Computed values

formula  space group  functional  remark  result
NaHfPO5  C2/c  GGA-PBEsol  doubtful: two programs disagree under PBEsol  unit cell volume 407.6 Å³; number of formula units Z 4; volume per atom 12.74 Å³
orthorhombic Sc$_{7}$Ni$_{2}$Te$_{2}$  Imm2  HSE  -  volume of the conventional unit cell (Z = 2) 473.6 Å³
NiPd2F6  Pbca  r2SCAN+U+rVV10  -  unit-cell volume 416.5 Å³; number of atoms in the cell 36
tetragonal La$_{2}$Tl  I4/mmm  GGA-PBE  -  cell volume V (12 atoms) 420.2 Å³
triclinic Li$_{8}$AgTa$_{7}$O$_{24}$  P1  r²SCAN  -  cell volume V 419.6 Å³; number of atoms in the cell 40
Rb5Sc5In8O21  P1  r2SCANh  -  volume of the conventional unit cell 596.3 Å³; number of formula units Z 1; volume per atom 15.29 Å³
In2Al3PAs4  Imm2  MACE-MPA-0 (machine-learned potential)  -  volume of the conventional unit cell 501.6 Å³; number of formula units Z 2; volume per atom 25.08 Å³
orthorhombic BaSrRu$_{2}$O$_{6}$  Imm2  revPBE  -  unit cell volume 263.2 Å³; number of atoms in the cell 20
orthorhombic Mg$_{2}$Ir$_{3}$In  Cmmm  r²SCAN  -  volume of the unit cell 185.2 Å³; number of formula units Z 2; volume per atom 15.43 Å³
A15 V$_{3}$Co  -  PET-OMat-S (machine-learned potential)  -  unit-cell volume 100.4 Å³; number of atoms in the cell 8
monoclinic PtPdGeSi  Pm  GGA-PBEsol  -  unit-cell volume (Z = 2) 122.9 Å³; volume per atom 15.37 Å³
triclinic GeSbAsSe$_{5}$  P-1  r2SCAN+rVV10  -  unit cell volume 431.0 Å³; number of atoms in the cell 16
tetragonal MoPt$_{3}$Zn$_{2}$  P4/mmm  r²SCAN  -  volume of the conventional unit cell (Z = 1) 87.08 Å³; volume per atom 14.51 Å³
tetragonal InCuO  P4$_{3}$22  MACE-MPA-0 (machine-learned potential)  -  volume of the unit cell 210.8 Å³; number of atoms in the cell 12
rhombohedral CsIBr$_{2}$ (cesium dibromoiodate(I))  R-3m  rev-vdW-DF2  -  cell volume (hexagonal axes, Z = 3) 464.8 Å³
tetragonal AgMn$_{4}$O$_{8}$  I4/m  r²SCAN  -  volume of the conventional unit cell 266.8 Å³; number of formula units Z 2; volume per atom 10.26 Å³